Simulation summary

Task: estimate the HSE result for a (100)-oriented surface of orthorhombic Gd4GeO8 (space group Pnma) (terminated by 2 O over Gd and Ge, from the bulk band edges).
Answer: surface EA 1.5 eV

Q: What does HSE give for a (10-10)-oriented surface of hexagonal rubidium nickel tribromide (space group P6_3/mmc) (12.5-Å-thick slab) (remark: not the ground state)?
A: The surface EA is 2.8 eV.